Simulation summary

With r²SCAN, we obtain for an isolated Mn solute atom in L10 NiCu (remark: it replaces Cu; with a chemical potential of 0.0 eV for the replaced atom) a ΔH_sol (elemental solute reference) of -0.78 eV.
With r²SCAN, we obtain for Ti5Ni4Ru in P4/mmm an ε″ (interband, 3 eV) of 25 and an ε″ (interband, 5 eV) of 11.
Calculations on V5Rh4Pd in P4/mmm with r2SCAN + SOC yield a magneto-crystalline anisotropy energy density K_MCA of 0.099 MJ/m³ and a magnetocrystalline anisotropy (MCA) of 0.042 meV per magnetic atom.
With r²SCAN, we obtain for Sr3CrN4 in Pnma a zz component of the Cr electric-field-gradient tensor in its principal axis system of 1.91 ×10²¹ V/m², an EFG asymmetry parameter η at the Cr site of 0.25, an absolute value of eQV_zz/h at the chromium nucleus of 6.95 MHz and a max. NQR freq. (Cr) of 3.51 MHz.
Calculations on Ti2Si2O7 in C2/m with r2SCANh yield a ΔH_f of -3.13 eV atom⁻¹.
Calculations on CsZnAs in P-6m2 with LDA (remark: doubtful: the gap is so narrow that the bands may be crossed or inverted) yield a theoretical band gap of 0.12 eV.
With r²SCAN, we obtain for a self-localized electron in Mg3Nb2O8 in Cmce a polaron binding energy of 0.91 eV, an E_c − E_t of 2.05 eV, an energy cost of the lattice distortion of 1.14 eV and a hopping barrier of 0.33 eV.
With r2SCAN+rVV10, we obtain for MgCdTeSe in R3m (for T = 300 K) a phonon frequency below which 50% of the heat is carried for a grain size of 100 nm of 53 cm^-1 and a phonon frequency below which 90% of the heat is carried for a grain size of 100 nm of 99 cm^-1.